Calculated properties

Crystal	Space group	Functional	Unit cell volume [Å³]	Number of atoms in the cell
Hf2MoO7	P2_1/c, No. 14	r2SCAN+rVV10	468.4	40